Calculated properties

r²SCAN+rVV10 run on YAsO3 (Pna21) finished: total spin moment = 0.00 μB/formula unit
r²SCANh run on CdCrF6 (R-3) finished: total spin moment = 2.0 μB/formula unit